Computed values

formula	symmetry	method	remark	result
Ti₃Si₃As₂Te	Pmmn, no. 59	DFT-r2SCAN	-	conventional cell volume (Z = 2) 298.3 Å³
AlCoIrV	F-43m, no. 216	DFT-PBEsol	-	volume of the conventional unit cell 203.2 Å³; number of atoms in the cell 16
Ni₃Fe₃Mn₂	P-4m2, no. 115	DFT-r2SCAN	-	unit cell volume (8 atoms) 96.08 Å³
Na₂ClBr	R-3m, no. 166	DFT-HSE06	-	unit cell volume (hexagonal axes) 296.3 Å³; number of formula units Z 3; volume per atom 24.69 Å³
InScS₂	R3m, no. 160	DFT-r2SCAN	-	volume of the conventional unit cell (hexagonal axes, 12 atoms) 273.0 Å³; volume per atom 22.75 Å³
CdPb₂S₃	Immm, no. 71	DFT-PBEsol	doubtful: it relaxed to a cell whose proportions differ from the given one's by over 8%	unit cell volume 284.3 Å³; number of formula units Z 2
InBa₂O₃F	P4/nmm, no. 129	DFT-HSE06	-	cell volume 242.8 Å³; number of formula units Z 2
Mo₅Ta₃	Pmmm, no. 47	MACE-MPA-0 (machine-learned potential)	-	conventional cell volume 132.5 Å³; number of atoms in the cell 8; volume per atom 16.57 Å³
TiRh8	I4/mmm	DFT-r2SCAN	-	conventional cell volume (18 atoms) 249.5 Å³
ScLuLa₂O₆	P-6m2, no. 187	DFT-PBEsol	-	unit cell volume 189.8 Å³; number of formula units Z 1
MoTa₂	Fmmm, no. 69	EAM (force field)	-	volume of the conventional unit cell (12 atoms) 204.8 Å³
LiH₂OCl	Pmma, no. 51	DFT-HSE06	-	unit cell volume 113.3 Å³; number of formula units Z 2
NbRbCl₆	F-43m, no. 216	r2SCAN+rVV10	-	unit cell volume 963.5 Å³; number of formula units Z 4; volume per atom 30.11 Å³
HgCaGeSe₃	P-6, no. 174	MACE-MPA-0 (machine-learned potential)	-	conventional cell volume 197.5 Å³; number of atoms in the cell 6
Ag₈Ni	I4/mmm, no. 139	EAM (force field)	-	cell volume V 297.9 Å³; number of atoms in the cell 18
Co₄FeCr₃	P2/m, no. 10	DFT-r2SCAN	-	unit cell volume 165.3 Å³; number of atoms in the cell 16
As2S5	Fdd2	r2SCAN+rVV10	-	cell volume (56 atoms) 1542 Å³
rocksalt NbC	Fm-3m, no. 225	OFR2	-	conventional cell volume (8 atoms) 89.68 Å³
Bi₃In₃Te₅Se	Cm, no. 8	DFT-PBEsol	-	unit cell volume (24 atoms) 774.1 Å³
Hf₂La₂O₇ pyrochlore	-	DFT-r2SCAN	-	unit cell volume 1251 Å³; number of formula units Z 8
GaInO3	R-3	SevenNet-0+D3(BJ) (machine-learned potential)	-	unit cell volume (hexagonal axes) 341.8 Å³; number of atoms in the cell 30
Sn₂SrS₃	Imm2, no. 44	r2SCAN+rVV10	-	volume of the conventional unit cell 309.0 Å³; number of atoms in the cell 12
AlGa₄BAs₆	P3m1, no. 156	DFT-HSE06	-	unit cell volume (Z = 1) 255.8 Å³; volume per atom 21.32 Å³
PtIn4Ga	P4/mmm	r2SCAN+SOC	-	volume of the unit cell 138.0 Å³; number of atoms in the cell 6